Computed values

r2SCAN meta-GGA run on monoclinic Ba3Eu2Si2N6 in C2/c finished: absolute difference between majority- and minority-spin VBM energies = 1.78 eV, energy separation between the spin-up and spin-down conduction band minima = 0.03 eV
r2SCAN meta-GGA run on Ca2AuSi in P21/m finished: DOS at EF = 0.49 per eV per atom
HSE06 hybrid DFT run on orthorhombic Zn2GaO2N in Cmc21 finished: theoretical smallest direct gap = 2.36 eV, ρ = 5.81 g/cm³, energy above the convex hull of competing phases = 5 meV per atom
r2SCAN meta-GGA run on tetragonal NbPd5Cu2 in I4/mmm finished: theoretical energy band gap = 0.00 eV
r2SCAN shifted to the HSE06 gap run on orthorhombic MgSe2O5 in Pbcn finished: threshold energy for direct absorption of 1 per micrometer = 4.68 eV, theoretical absorption edge offset above Eg = 0.29 eV, threshold energy for direct absorption of 10 per micrometer = 5.05 eV, α_dir(589 nm) = 0.00 per μm, ideal solar cell efficiency for a 0.5 μm thick absorber with direct absorption only = 0.0 %
r2SCAN meta-GGA run on ZnAl4O7 in C2/c finished: modulus of elasticity in shear = 51.4 GPa, Young's modulus E = 138 GPa, Poisson coefficient = 0.34, ρ = 3.48 g/cm³, K = 141 GPa, universal anisotropy index A^U = 2.4
r2SCAN meta-GGA run on thortveitite-type Sc2Ge2O7 in C2/m finished: formation energy = -2.76 eV atom⁻¹
r2SCAN meta-GGA run on Ca2Mg2AsS2Cl in Imm2 finished: theoretical lowest direct bandgap = 2.294 eV
HSE06 hybrid DFT run on tetragonal Li2MnF3 in P4/mmm finished: theoretical energy band gap = 1.01 eV
r2SCAN meta-GGA run on monoclinic YCuF5 in C2/c finished: vibrational contribution to the free energy at 50 K = 47 meV per atom, vibrational contribution to the free energy at 100 K = 45 meV per atom, vibrational contribution to the free energy at 200 K = 31 meV per atom, vibrational contribution to the free energy at 298 K = 8 meV per atom, vibrational contribution to the free energy at 600 K = -101 meV per atom, vibrational contribution to the free energy at 1000 K = -304 meV per atom
r2SCAN+rVV10 run on monoclinic SrAs3 in C2/m finished: rms displacement of Sr along the a axis at 298 K = 0.095 Å, Sr rms displacement from equilibrium along b, ⟨u_b²⟩^(1/2), at 298 K = 0.115 Å, √⟨u_c²⟩ of Sr at 298 K = 0.112 Å, rms displacement of As along the a axis at 298 K = 0.104 Å, As rms displacement from equilibrium along b, ⟨u_b²⟩^(1/2), at 298 K = 0.097 Å, √⟨u_c²⟩ of As at 298 K = 0.104 Å
a learned potential, on a structure that the potential relaxed and DFT didn't run on Pd3Cu12Si4 in I-43d finished: MLIP-relaxed volume (no DFT relaxation) = 12.29 Å^3/atom, MLIP formation energy (MLIP-relaxed structure, no DFT relaxation) = -0.167 eV atom⁻¹, machine-learned force field energy above the hull of competing phases (MLFF-optimised geometry, not optimised by DFT) = 55 meV per atom
r2SCAN meta-GGA run on rhombohedral MnCo3Sb12 in R-3 finished: mean Bader effective charge QB of Mn = 0.47 e, mean Bader effective charge QB of Co = -0.22 e, mean Bader effective charge QB of Sb = 0.02 e
r2SCAN+rVV10 run on amorphous Si49Al34Ca17 oxide (remark: a learned potential made the glass; this method failed its lab check; its conductivities tend to be low) finished: diffuson thermal conductivity (Allen-Feldman) at 300 K = 0.949 W/m·K, thermal diffusivity α at 300 K = 0.483 mm²/s
DFT (PBEsol) run on tetragonal CaSc2Se4 in I422 finished: lowest zone-center optical phonon frequency (negative if imaginary) = 33.48 cm^-1
r2SCAN+rVV10 run on Sr3Zn in P4/mmm finished: volume = 41.2 Å^3/atom